DFT results

r2SCAN meta-GGA gives ordered LaIn₀.₅Ga₀.₅O₃ (No. 14) a vibrational entropy (50 K) of 8.0 J/(mol K), a vibrational entropy (100 K) of 30.0 J/(mol K), a vibrational entropy (200 K) of 76.5 J/(mol K), a vibrational entropy (298 K) of 114.0 J/(mol K), a vibrational entropy (600 K) of 192.0 J/(mol K) and a vibrational entropy (1000 K) of 253.5 J/(mol K). r2SCAN meta-GGA predicts that Sc₅Rh₂ (No. 72) has an energy above hull of 47 meV/atom, a cohesive energy of 5.02 eV/atom, a states at Fermi level of 1.07 per eV per atom, an unenhanced Sommerfeld coefficient of 17.71 mJ/(mol K²) and a density of 5.07 g/cm³. r2SCAN meta-GGA predicts that Sr₂PdAl₃ (No. 194) has an energy above hull of 61 meV/atom, a cohesive energy of 3.55 eV/atom, a states at Fermi level of 0.41 per eV per atom, an unenhanced Sommerfeld coefficient of 5.82 mJ/(mol K²) and a density of 4.45 g/cm³. r2SCAN meta-GGA gives LaCuGa2 (Cmmm) an energy above hull of 40 meV/atom, a cohesive energy of 3.95 eV/atom, a states at Fermi level of 0.65 per eV per atom, an unenhanced Sommerfeld coefficient of 6.08 mJ/(mol K²) and a density of 6.96 g/cm³. r2SCAN meta-GGA predicts that amorphous Co₇₀W₁₄B₁₆ (remark: a learned potential made the glass) has a vibrational entropy at 300 K of 3.26 k_B per atom and a zero-point energy of 44.8 meV/atom. r²SCAN+rVV10 gives CsLuS₂ (No. 194) a vibrational entropy (50 K) of 21.6 J/(mol K), a vibrational entropy (100 K) of 56.8 J/(mol K), a vibrational entropy (200 K) of 110.8 J/(mol K), a vibrational entropy (298 K) of 147.2 J/(mol K), a vibrational entropy (600 K) of 214.8 J/(mol K) and a vibrational entropy (1000 K) of 265.2 J/(mol K). r²SCAN+rVV10 predicts that C₇H₆N₄Zn (No. 15) has a vibrational entropy (50 K) of 22 J/(mol K), a vibrational entropy (100 K) of 58 J/(mol K), a vibrational entropy (200 K) of 124 J/(mol K), a vibrational entropy (298 K) of 182 J/(mol K), a vibrational entropy (600 K) of 340 J/(mol K) and a vibrational entropy (1000 K) of 506 J/(mol K). r2SCAN meta-GGA gives Zr₃RuIr₂ (No. 65) an energy above hull of 81 meV/atom, a cohesive energy of 7.08 eV/atom, a states at Fermi level of 0.67 per eV per atom, an unenhanced Sommerfeld coefficient of 9.54 mJ/(mol K²), a density of 11.93 g/cm³ and a formation energy with spin-orbit coupling of -0.801 eV/atom. PBEsol+DMFT gives CV₂ (No. 164) an electronic heat capacity coefficient γ of 3.129 mJ/(mol K²). As measured, VC0.5 (alloy, orthorhombic, Pbcn) has a Sommerfeld coefficient of 2.27 mJ/(mol K²). r2SCAN meta-GGA predicts that Ca₃Ag₂Al₇ (No. 166) has a vibrational entropy (50 K) of 29 J/(mol K), a vibrational entropy (100 K) of 108 J/(mol K), a vibrational entropy (200 K) of 258 J/(mol K), a vibrational entropy (298 K) of 364 J/(mol K), a vibrational entropy (600 K) of 565 J/(mol K) and a vibrational entropy (1000 K) of 716 J/(mol K). r²SCAN+rVV10 gives amorphous (TiO₂)₀.₆₈₄(HfO₂)₀.₁₅(Nb₂O₅)₀.₀₇(SiO₂)₀.₀₉₆ (remark: a learned potential made the glass) a vibrational entropy at 300 K of 2.09 k_B per atom and a zero-point energy of 76.2 meV/atom. PBEsol+DMFT predicts that TiAg2 (P6/mmm) has an electronic heat capacity coefficient γ of 7.392 mJ/(mol K²). r2SCAN meta-GGA predicts that V6FeRu (Cmmm) has an energy above hull of 28 meV/atom, a cohesive energy of 5.07 eV/atom, a states at Fermi level of 0.58 per eV per atom, an unenhanced Sommerfeld coefficient of 10.96 mJ/(mol K²) and a density of 7.50 g/cm³. r²SCAN, harmonic, at constant volume gives Zn3Si7P6 (I-43m) a harmonic heat capacity at 298 K by r2SCAN of 328 J/(mol K). r2SCAN meta-GGA predicts that BaPt₂In₂ (No. 129) has an energy above hull of 0.0 meV/atom, a cohesive energy of 4.43 eV/atom, a states at Fermi level of 0.54 per eV per atom, an unenhanced Sommerfeld coefficient of 6.40 mJ/(mol K²), a density of 10.24 g/cm³ and a formation energy with spin-orbit coupling of -0.760 eV/atom. r2SCAN meta-GGA gives Pd₃AuSb₈ (No. 148) an energy above hull of 0.0 meV/atom, a cohesive energy of 3.29 eV/atom, a states at Fermi level of 0.29 per eV per atom, an unenhanced Sommerfeld coefficient of 8.2 mJ/(mol K²), a density of 8.73 g/cm³ and a formation energy with spin-orbit coupling of -0.282 eV/atom. r²SCAN+rVV10, quasi-harmonic to first order, at constant pressure, with the electrons' part, if any predicts that LiSn₄Se₈ (No. 216) has a heat capacity at constant pressure at 300 K by r2SCAN of 315 J/(mol K). r2SCAN meta-GGA gives Co₆RhPt (No. 187) an energy above hull of 17 meV/atom, a cohesive energy of 4.98 eV/atom, a states at Fermi level of 0.81 per eV per atom, an unenhanced Sommerfeld coefficient of 15.28 mJ/(mol K²), a density of 11.44 g/cm³ and a formation energy with spin-orbit coupling of -0.048 eV/atom. PBEsol+DMFT gives Fe7Mn3 (P3m1) (remark: doubtful: the result may owe much to the strain of another method's geometry) an electronic heat capacity coefficient γ of 43.85 mJ/(mol K²). r2SCAN meta-GGA predicts that Sr₂Au₃In₅ (No. 36) has an energy above hull of 13 meV/atom, a cohesive energy of 3.18 eV/atom, a states at Fermi level of 0.39 per eV per atom, an unenhanced Sommerfeld coefficient of 9.1 mJ/(mol K²), a density of 9.09 g/cm³ and a formation energy with spin-orbit coupling of -0.604 eV/atom. PBEsol+DMFT predicts that the (1 1 1) surface of ScRh₃ (No. 221) (4.5 Å slab) has an electronic heat capacity coefficient γ of 17.032 mJ/(mol K²). r²SCAN+rVV10 predicts that Ba₆As₃Se (No. 14) has an energy above hull of 106 meV/atom, a cohesive energy of 3.93 eV/atom, a states at Fermi level of 0.33 per eV per atom, an unenhanced Sommerfeld coefficient of 7.7 mJ/(mol K²) and a density of 4.65 g/cm³. r2SCAN meta-GGA gives LiBF₄ (No. 152) a vibrational entropy (50 K) of 22.8 J/(mol K), a vibrational entropy (100 K) of 50.4 J/(mol K), a vibrational entropy (200 K) of 94.8 J/(mol K), a vibrational entropy (298 K) of 130.8 J/(mol K), a vibrational entropy (600 K) of 213.0 J/(mol K) and a vibrational entropy (1000 K) of 282.6 J/(mol K). r2SCAN meta-GGA predicts that YScPt₄In₂ (No. 187) has an energy above hull of 22 meV/atom, a cohesive energy of 5.49 eV/atom, a states at Fermi level of 0.56 per eV per atom, an unenhanced Sommerfeld coefficient of 10.48 mJ/(mol K²), a density of 12.22 g/cm³ and a formation energy with spin-orbit coupling of -0.999 eV/atom. r2SCAN meta-GGA predicts that Pd4CuAl (Cmmm) has an energy above hull of 0.0 meV/atom, a cohesive energy of 4.48 eV/atom, a states at Fermi level of 0.32 per eV per atom, an unenhanced Sommerfeld coefficient of 4.56 mJ/(mol K²) and a density of 10.2 g/cm³. r2SCAN meta-GGA predicts that RhAuSb₄ (No. 14) has an energy above hull of 27 meV/atom, a cohesive energy of 3.46 eV/atom, a states at Fermi level of 0.20 per eV per atom, an unenhanced Sommerfeld coefficient of 2.88 mJ/(mol K²), a density of 9.29 g/cm³ and a formation energy with spin-orbit coupling of -0.292 eV/atom. PBEsol+DMFT gives Sc2FeIr (P4/mmm) an electronic heat capacity coefficient γ of 19.828 mJ/(mol K²). PBEsol, harmonic, at constant volume predicts that Rh₄Zn₃Sn (No. 123) (element: Zn) has a harmonic heat capacity at 298 K by PBEsol of 188.0 J/(mol K). r2SCAN meta-GGA predicts that ordered In₀.₅Ga₀.₅ (No. 59) has an energy above hull of 94 meV/atom, a cohesive energy of 2.52 eV/atom, a states at Fermi level of 0.40 per eV per atom, an unenhanced Sommerfeld coefficient of 0.94 mJ/(mol K²) and a density of 6.87 g/cm³. PBEsol+DMFT gives TiVAs (No. 129) an electronic heat capacity coefficient γ of 6.261 mJ/(mol K²). r2SCAN meta-GGA predicts that double perovskite Cs₂NaInF₆ has an isochoric heat capacity (50 K) of 74 J/(mol K), an isochoric heat capacity (100 K) of 146 J/(mol K), an isochoric heat capacity (200 K) of 206 J/(mol K), an isochoric heat capacity (298 K) of 227 J/(mol K), an isochoric heat capacity (600 K) of 243 J/(mol K) and an isochoric heat capacity (1000 K) of 247 J/(mol K). r2SCAN meta-GGA predicts that DyCo2Si2 (I4/mmm) has a vibrational entropy (50 K) of 7.0 J/(mol K), a vibrational entropy (100 K) of 30.5 J/(mol K), a vibrational entropy (200 K) of 81.0 J/(mol K), a vibrational entropy (298 K) of 121.5 J/(mol K), a vibrational entropy (600 K) of 202.0 J/(mol K) and a vibrational entropy (1000 K) of 264.0 J/(mol K).